Formula  Space group  Method  Remark  Result
HfZr3S2Se6  Pm, monoclinic  GFN1-xTB (tight binding)  doubtful: it relaxed to a cell whose proportions differ from the given one's by over 8%  cell volume V 288.3 Å³; number of formula units Z 1
Tl2Hg3S4  C2/c, monoclinic  r2SCAN  -  volume of the unit cell 967.0 Å³; number of atoms in the cell 36
MoFe2B4  Immm, orthorhombic  r2SCAN  -  volume of the conventional unit cell (Z = 2) 115.8 Å³
K6CdO4  P6_3mc, hexagonal  r2SCAN  -  cell volume 429.7 Å³; number of atoms in the cell 22
ZrHfSiGe  Pmm2, orthorhombic  LDA  -  unit cell volume 140.1 Å³; number of atoms in the cell 8
CsKC8N6  Cm, monoclinic  AM05  -  unit cell volume 703.8 Å³; number of formula units Z 2
SbAsI4Br2  P1, triclinic  r2SCAN+rVV10  -  volume of the unit cell (Z = 1) 303.7 Å³; volume per atom 37.96 Å³
Ru4GeB  P4mm, tetragonal  PET-OMat-S (machine-learned potential)  -  cell volume V (Z = 1) 80.00 Å³
RbNbTeO6  Imma  r2SCAN  -  unit cell volume 545.8 Å³; number of formula units Z 4
rubidium tetrabromopalladate (Rb2PdBr4)  I4/mmm, tetragonal  r2SCAN+rVV10  -  volume of the unit cell 503.3 Å³; number of atoms in the cell 14
GdY3Fe4O12  Pm, monoclinic  r2SCAN+U  -  cell volume V 227.2 Å³; number of atoms in the cell 20
PrCu2Si2  I4/mmm, tetragonal  r2SCAN  -  unit cell volume (10 atoms) 166.0 Å³
SrCaGa6  Pmm2, orthorhombic  r2SCAN+rVV10  -  volume of the unit cell (16 atoms) 341.8 Å³
YPt4Ga6  P-6m2  r2SCAN  -  unit cell volume (11 atoms) 185.6 Å³
KNaSO4  P3m1, trigonal  r2SCAN  -  unit-cell volume (Z = 2) 193.1 Å³; volume per atom 13.79 Å³
InAl4As4Sb  I-4m2, tetragonal  GFN1-xTB (tight binding)  -  volume of the unit cell (20 atoms) 463.8 Å³
CuNiSbS3  P212121  PBEsol  -  conventional cell volume (24 atoms) 427.8 Å³; volume per atom 17.83 Å³
CuAl2Se4  I-42m, tetragonal  r2SCAN  -  unit-cell volume (14 atoms) 327.3 Å³; volume per atom 23.38 Å³
tetragonal silver indium selenide  -  r2SCANh  -  unit cell volume (16 atoms) 447.7 Å³
beta-Sn3N4  P63/m  PET-OMat-S (machine-learned potential)  -  cell volume 239.9 Å³; number of formula units Z 2
BaLaZn2Si2  P-3m1, trigonal  r2SCAN  -  unit cell volume 147.7 Å³; number of atoms in the cell 6
Pd3Co4Ni  Pm, monoclinic  PBEsol  -  unit cell volume 97.34 Å³; number of atoms in the cell 8
Pb3GeS3Se  Pmmm, orthorhombic  HSE06  -  cell volume 205.1 Å³; number of formula units Z 1; volume per atom 25.63 Å³
HfPtGe2  Pmn2_1, orthorhombic  r2SCAN  -  volume of the unit cell 142.6 Å³; number of atoms in the cell 8; volume per atom 17.83 Å³
MgTaCo6  P4/mmm, tetragonal  r2SCAN  -  volume of the unit cell (8 atoms) 96.61 Å³
Ti2MnNiSi2  P21/m  r2SCAN+rVV10  -  volume of the unit cell 160.8 Å³; number of atoms in the cell 12
Hf6Al3C2N  C2/m, monoclinic  r2SCAN+SOC  -  unit cell volume 387.9 Å³; number of atoms in the cell 24
BaZrNbSe5  P-1, triclinic  r2SCAN  -  volume of the conventional unit cell 1876 Å³; number of atoms in the cell 64; volume per atom 29.31 Å³
Tl3AsSe3  R3m  r2SCAN  -  unit-cell volume (hexagonal axes, 21 atoms) 632.0 Å³
Cu3Tl2Ga10  I4/mmm, tetragonal  PBEsol  -  cell volume V 546.9 Å³; number of atoms in the cell 30
SrGa2Sn2  I4/mmm, tetragonal  r2SCAN  -  cell volume (10 atoms) 259.4 Å³
Mg2CdHgZnSe5  Cm  LDA  -  volume of the conventional unit cell 514.9 Å³; number of atoms in the cell 20